{"formula": "CsK2TaPo4", "sg": "I-42m", "xc": "r2SCAN+rVV10", "unit cell volume [Å³]": 687.7, "number of formula units Z": 2}
{"formula": "monoclinic Ir4In4AlB", "sg": "C2/m", "xc": "HSE12s+SOC", "unit cell volume [Å³]": 331.6, "number of atoms in the cell": 20}
{"formula": "tetragonal TaNb2Si2", "sg": "P4/mbm", "xc": "MS-B86bl", "unit cell volume (10 atoms) [Å³]": 157.1, "volume per atom [Å³]": 15.71}
{"formula": "monoclinic YZr3N5", "sg": "Cm", "xc": "r²SCAN", "unit cell volume (Z = 2) [Å³]": 250.6}
{"formula": "Ac2CdO4", "sg": "Cmce", "xc": "r²SCAN", "unit cell volume [Å³]": 476.0, "number of atoms in the cell": 28}
{"formula": "orthorhombic Na2CoGeO4", "sg": "Pmn21", "xc": "GGA-PBEsol", "unit cell volume [Å³]": 211.5, "number of formula units Z": 2}
{"formula": "orthorhombic Ni2OSBr2", "sg": "Pmm2", "xc": "rev-vdW-DF2", "unit cell volume (Z = 1) [Å³]": 111.0}
{"formula": "trigonal CaCuNiTe3", "sg": "P3m1", "xc": "r²SCAN", "unit cell volume (6 atoms) [Å³]": 154.8}
{"formula": "tetragonal CaLa2Mg", "sg": "P4/mmm", "xc": "r²SCAN", "unit cell volume (4 atoms) [Å³]": 143.4, "volume per atom [Å³]": 35.85}
{"formula": "monoclinic GeSbTe3", "sg": "P21/m", "xc": "LDA", "unit cell volume (10 atoms) [Å³]": 282.3}
{"formula": "orthorhombic Sr6ZnAl", "sg": "Cmmm", "xc": "GGA-PBEsol", "unit cell volume (16 atoms) [Å³]": 641.7, "volume per atom [Å³]": 40.11}
{"formula": "monoclinic BeCd3O4", "sg": "Cm", "xc": "MACE-MPA-0 (machine-learned potential)", "unit cell volume [Å³]": 223.2, "number of atoms in the cell": 16}
{"formula": "CaPb2S3", "sg": "I4/mmm", "xc": "PET-OMAD-S (machine-learned potential)", "unit cell volume (Z = 2) [Å³]": 297.5, "volume per atom [Å³]": 24.79}
{"formula": "monoclinic Cd4HgO5", "sg": "C2/m", "xc": "r²SCAN", "unit cell volume [Å³]": 265.8, "number of formula units Z": 2}
{"formula": "triclinic SnGeSi4", "sg": "P-1", "xc": "GFN1-xTB (tight binding)", "unit cell volume [Å³]": 284.5, "number of formula units Z": 2, "volume per atom [Å³]": 23.71}
{"formula": "L12 ThRh3", "xc": "HSE", "unit cell volume (4 atoms) [Å³]": 67.88}